Computed values

Calculations on the 99Ru Mössbauer spectrum of Hf2RuSi2 in C2/m with DFT-r2SCAN yield a Ru Mössbauer shift δ (w.r.t. Ru metal) of -0.20 mm/s, a signed quadrupole coupling constant (QCC) of Ru of 0.35 mm/s, an electric field gradient Vzz at Ru of 4.56 ×10²¹ V/m² and an EFG asymmetry (Ru) of 0.10.